Q: What does r2SCAN give for Fe2Ga3N5 in I-4m2 (temperature: 300)?
A: The r2SCAN BTE 4ph share of heat-carrying phonon scattering at T = 300 K is 7.1 % and the mean free path above which phonons carry half of the heat at 300 K (Boltzmann transport, r²SCAN) is 191.3 nm.